1. ThRh₃ (100) (Pm3̄m) deposited on tantalum nitride (100) (Fm3̄m): r2SCAN+rVV10 shortest nearest-neighbor distance across the interface 2.32 Å, work function of ThRh₃ minus that of TaN 1.69 eV
2. zinc-blende SiGe, complex formed by a F interstitial defect and a F interstitial defect, chemically ordered alloy: HSE06 (remark: F_i–F_i(0) can rearrange into a lower defect; F_i(+1) can rearrange into a lower defect; F_i can rearrange into a lower defect) E_bind (Fᵢ⁻ + Fᵢ⁺ ⇌ (Fᵢ-Fᵢ)⁰, energy released on pairing) 1.16 eV
3. ScHf₅Si₄ (scandium hafnium silicide) (space group P4/m, tetragonal), (201) slab: r2SCAN work function φ 4.18 eV
4. Co₂AlSi₂ (112̄0) (P3̄m1)/calcium oxide (100) (Fm3̄m) Schottky contact: r2SCAN+rVV10 with HSE06 band edges (remark: this method failed a lab check: a barrier's change between two metals on one substrate) Φ_Bn 2.77 eV, Φ_Bp 2.54 eV
5. SrIn2P2 (space group R-3m), electrons: HSE06 + spin-orbit coupling Seebeck coefficient at 600 K and a carrier concentration of 1e+18 cm⁻³ -334 μV K⁻¹, Seebeck coefficient at 600 K and a carrier concentration of 1e+19 cm⁻³ -184 μV K⁻¹, Seebeck coefficient at 600 K and a carrier concentration of 1e+20 cm⁻³ -180 μV K⁻¹, Seebeck coefficient at 600 K and a carrier concentration of 1e+21 cm⁻³ -99 μV K⁻¹
6. MgGeSb₂ (space group I4̄2d, tetragonal), conduction electrons: r2SCAN + spin-orbit coupling (remark: The undoped crystal's own electrons and holes change the coefficient by 10 μV/K or more up to 10¹⁸ per cm³ at 600 K and up to 10¹⁹ at 900 K, and the second set's often at heavier doping and lower temperature too. Those values hang on the gap, and on giving electrons and holes the same relaxation time. r2SCAN usually makes a gap too narrow. HSE06 gives these bands a gap of 0.87 eV) peak relaxation-time-normalized power factor at 300 K 22 ×10¹⁰ W/(m K² s), peak relaxation-time-normalized power factor at 600 K 54 ×10¹⁰ W/(m K² s), peak relaxation-time-normalized power factor at 900 K 75 ×10¹⁰ W/(m K² s)
7. C₁₃H₁₀N₄S (space group C2/c, monoclinic): r2SCAN+rVV10 hole effective mass along c 2.5 m_0
8. Ca-Sc-Zr-Ir compound CaScZrIr₂ (space group I4̄m2, tetragonal): r2SCAN real part ε_1 of the complex permittivity for 633 nm light 3.9, imaginary part of the dielectric constant at a wavelength of 633 nm 19